Computed values

Compound; Space group; Case; Functional; Remark; Result
2H-TaLiSe2; -; -; r2SCAN; -; calculated direct gap Eg,dir with spin-orbit coupling included 1.32 eV
C18H16BNO4; No. 9; -; r²SCAN+rVV10 shifted to the HSE06 gap; -; "refractive index at 589 nm for light polarized at 31° to a 1.67; real part of the refractive index for E ∥ b at 589 nm 1.85; refractive index at 589 nm at 30° to the c axis 1.91"
Al5ZrY4; No. 123; -; LDA; doubtful: it includes the strain energy of another functional's geometry; E_form -0.42 eV/atom
zinc-blende AlP; F-43m; Al on P's site; r²SCAN with HSE06 band edges; further charges may be stable; "no. of unpaired electrons for defect charge +4 0.00; no. of unpaired electrons for defect charge +1 1; no. of unpaired electrons for defect charge -1 1"
AgLu3O6; No. 10; -; r2SCAN; doubtful; "mean high-frequency relative permittivity 5.441; directionally averaged long-wavelength refractive index 2.333"
AmCs3Sb2O6; No. 164; -; r2SCAN; -; "energy above the ground-state hull 0.0 meV atom⁻¹; E_coh 4.20 eV/atom; density 5.89 g/cc; energy of formation including the spin-orbit interaction -2.003 eV/atom"
Te6O11Br2; No. 63; -; r²SCAN+rVV10; -; conduction-band effective mass 1.20 m_e
AlZrSbO6; P42nm; -; r2SCAN; -; "first-neighbor distance r(Al–O) 1.93 Å; first-neighbor distance r(Sb–O) 1.99 Å; first-neighbor distance r(Zr–O) 2.08 Å"